Computed values

[r2SCAN+rVV10] monoclinic NaPbSbS3 in No. 8: volume of the unit cell (12 atoms) = 288.8 Å³, volume per atom = 24.07 Å³
[MACE-MPA-0 (machine-learned potential)] rhombohedral BaTiO3 in R3m: volume of the unit cell (hexagonal axes, Z = 3) = 202.2 Å³
[r2SCANh] orthorhombic K2CuNbSe4 in No. 70: volume of the unit cell (64 atoms) = 1888 Å³
[SevenNet-0 (machine-learned potential)] BaIrPtS2O4 in C2: volume of the unit cell (18 atoms) = 322.9 Å³
[PET-OMat-S (machine-learned potential)] trigonal Sr2Ni3 in No. 164: volume of the unit cell = 123.1 Å³, number of atoms in the cell = 5, volume per atom = 24.63 Å³
[TPSS] zinc-blende CdSe in F-43m: volume of the unit cell = 237.9 Å³, number of formula units Z = 4, volume per atom = 29.74 Å³
[r2SCAN] trigonal ZnHgSeTe in No. 156: volume of the unit cell = 347.5 Å³, number of formula units Z = 3
[r2SCAN+rVV10] LiI7O18 in P3: volume of the unit cell = 376.5 Å³, number of atoms in the cell = 26, volume per atom = 14.48 Å³
[PBE] monoclinic Pb3IF5 in No. 11: volume of the unit cell (Z = 2) = 387.9 Å³
[HSE06] Au6AgPd in Cmmm: volume of the unit cell = 274.9 Å³, number of formula units Z = 2
[PBEsol] tetragonal BaFeCoP2 in No. 119: volume of the unit cell (Z = 2) = 170.8 Å³, volume per atom = 17.08 Å³
[RPBE] rhombohedral Bi2Se3 in R-3m (remark: it relaxed far from the starting structure): volume of the unit cell (hexagonal axes) = 562.2 Å³, number of atoms in the cell = 15, volume per atom = 37.48 Å³
[PBEsol] monoclinic NaClF2 in No. 12: volume of the unit cell (8 atoms) = 134.6 Å³
[r2SCAN+D3(BJ)] WTaSSe3 in P3m1: volume of the unit cell = 123.9 Å³, number of formula units Z = 1
[PBEsol] orthorhombic LuSiNO2 in No. 74: volume of the unit cell (Z = 4) = 186.9 Å³, volume per atom = 9.344 Å³
[PBEsol] ZrTi2Nb6 in C2/m: volume of the unit cell (Z = 2) = 318.9 Å³
[r2SCAN] Ba2BiRuO6 in Fm-3m: volume of the unit cell (40 atoms) = 611.2 Å³
[HSE06+D3(BJ)] ZrS2 in R-3m: volume of the unit cell (hexagonal axes) = 582.0 Å³, number of formula units Z = 9
[r2SCAN] Y4Ni3Ge in Pm: volume of the unit cell = 167.5 Å³, number of formula units Z = 1
[r2SCAN] monoclinic ScMo5 in No. 12: volume of the unit cell (12 atoms) = 194.9 Å³
[r2SCAN] CaAuZnAl2 in I4mm: volume of the unit cell = 196.0 Å³, number of atoms in the cell = 10, volume per atom = 19.60 Å³
[r2SCANh] antiperovskite MgNi3C: volume of the unit cell (5 atoms) = 53.60 Å³
[PBE] hexagonal TiC (titanium carbide) in No. 186: volume of the unit cell = 134.2 Å³, number of formula units Z = 6
[r2SCAN+rVV10] LuAg3Sb2S6 in R3: volume of the unit cell (hexagonal axes) = 925.6 Å³, number of formula units Z = 3, volume per atom = 25.71 Å³
[r2SCAN] tetragonal Mg2SeS in No. 123: volume of the unit cell (12 atoms) = 227.8 Å³
[HSE06+D3] tetragonal BeAl2SiN4 in No. 82: volume of the unit cell = 145.6 Å³, number of atoms in the cell = 16
[PBEsol] tetragonal La2CoTiO6 in No. 123: volume of the unit cell = 113.7 Å³, number of atoms in the cell = 10
[r2SCAN] tetragonal LuAuP2 in No. 129: volume of the unit cell (Z = 2) = 144.3 Å³
[PBEsol] tetragonal MgBeSi2As4 in No. 82: volume of the unit cell = 337.8 Å³, number of atoms in the cell = 16
[SevenNet-0 (machine-learned potential)] tetragonal Nb3MoCo8 in No. 115: volume of the unit cell = 151.9 Å³, number of formula units Z = 1
[PBEsol] trigonal TlAlPAs in No. 156: volume of the unit cell (4 atoms) = 99.31 Å³
[PBEsol] tetragonal TiNbRu2 in No. 123: volume of the unit cell (4 atoms) = 58.94 Å³, volume per atom = 14.73 Å³